Calculated properties

[DFT (r2SCAN)] SrMg₃Ga₂ (space group C2/m): n(Ga 4s) per atom summed over filled states = 1.6, normalized first moment of the occupied Ga 4s projected density of states about EF = -6.10 eV, n(Ga 4p) per atom summed over filled states = 3.5, normalized first moment of the occupied Ga 4p projected density of states about EF = -1.75 eV
[DFT (r2SCAN)] NbAuAl (space group P6₃/mmc): bulk modulus (K) = 161 GPa